Task: estimate the a learned potential, harmonic, on a structure that the potential relaxed and DFT didn't result for LiCa$_{3}$SbO$_{6}$ (space group R-3c) (element: Sb).
Answer: upper-to-lower edge frequency ratio of the lowest phonon band gap (machine-learning potential, 1 if no gap) 1.12, MLIP zero-point energy E$_{ZPE}$ 62.3 meV atom⁻¹, vibrational entropy at 298 K by a learned potential 222 J/(mol K), Sb-projected average phonon frequency ⟨ω⟩ (ML potential) 258 cm-1 and rms displacement of Sb along one axis at 298 K from a machine-learned potential 0.056 Å

Task: estimate the a learned potential, harmonic, on a structure that the potential relaxed and DFT didn't result for MgRhGe (space group Pnma) (element: Ge).
Answer: upper-to-lower edge frequency ratio of the lowest phonon band gap (machine-learning potential, 1 if no gap) 1, MLIP zero-point energy E$_{ZPE}$ 33.8 meV atom⁻¹, vibrational entropy at 298 K by a learned potential 94.2 J/(mol K), Ge-projected average phonon frequency ⟨ω⟩ (ML potential) 185 cm-1 and rms displacement of Ge along one axis at 298 K from a machine-learned potential 0.085 Å

Task: estimate the a learned potential, harmonic, on a structure that the potential relaxed and DFT didn't result for LaNi5Sb3 (space group Cmcm) (element: La).
Answer: upper-to-lower edge frequency ratio of the lowest phonon band gap (machine-learning potential, 1 if no gap) 1, MLIP zero-point energy E$_{ZPE}$ 28.9 meV atom⁻¹, vibrational entropy at 298 K by a learned potential 328.5 J/(mol K), La-projected average phonon frequency ⟨ω⟩ (ML potential) 86 cm-1 and rms displacement of La along one axis at 298 K from a machine-learned potential 0.109 Å

Task: estimate the a learned potential, harmonic, on a structure that the potential relaxed and DFT didn't result for ordered Rb$_{0.5}$Na$_{0.5}$CuO$_{2}$ (space group Cmmm).
Answer: upper-to-lower edge frequency ratio of the lowest phonon band gap (machine-learning potential, 1 if no gap) 1.34, MLIP zero-point energy E$_{ZPE}$ 60.9 meV atom⁻¹ and vibrational entropy at 298 K by a learned potential 99.2 J/(mol K)

Q: What does a learned potential, harmonic, on a structure that the potential relaxed and DFT didn't give for ordered K$_{0.5}$Na$_{0.5}$AlSi$_{3}$O$_{8}$ (space group P1)?
A: The upper-to-lower edge frequency ratio of the lowest phonon band gap (machine-learning potential, 1 if no gap) is 1.01, the MLIP zero-point energy E$_{ZPE}$ is 96.1 meV atom⁻¹ and the vibrational entropy at 298 K by a learned potential is 212 J/(mol K).

Q: What does a learned potential, harmonic, on a structure that the potential relaxed and DFT didn't give for Ta$_{3}$Mo$_{3}$BeSn$_{2}$ (space group P-62m) (element: Sn)?
A: The upper-to-lower edge frequency ratio of the lowest phonon band gap (machine-learning potential, 1 if no gap) is 2.35, the MLIP zero-point energy E$_{ZPE}$ is 38.4 meV atom⁻¹, the vibrational entropy at 298 K by a learned potential is 279.9 J/(mol K), the Sn-projected average phonon frequency ⟨ω⟩ (ML potential) is 166 cm-1 and the rms displacement of Sn along one axis at 298 K from a machine-learned potential is 0.063 Å.

Q: What does PET-OMAD, harmonic (on a structure that the potential relaxed and DFT didn't) give for Ru$_{2}$CuSb (space group Fm-3m) (element: Sb)?
A: The upper-to-lower edge frequency ratio of the lowest phonon band gap (machine-learning potential, 1 if no gap) is 1, the MLIP zero-point energy E$_{ZPE}$ is 29.5 meV atom⁻¹, the vibrational entropy at 298 K by a learned potential is 134.8 J/(mol K), the MLIP harmonic C$_{V}$(298 K) is 94.8 J/(mol K), the Sb-projected average phonon frequency ⟨ω⟩ (ML potential) is 162 cm-1 and the rms displacement of Sb along one axis at 298 K from a machine-learned potential is 0.065 Å.

Task: estimate the a learned potential, harmonic, on a structure that the potential relaxed and DFT didn't result for Zr(SCN)$_{2}$S (space group P-1).
Answer: upper-to-lower edge frequency ratio of the lowest phonon band gap (machine-learning potential, 1 if no gap) 1.05, MLIP zero-point energy E$_{ZPE}$ 82.2 meV atom⁻¹ and vibrational entropy at 298 K by a learned potential 204.0 J/(mol K)